First-principles data

derived from G0W0@HSE06 run on LaIn2Br5 (space group Pnma) finished: ΔEg (G₀W₀ − HSE06) = 1.16 eV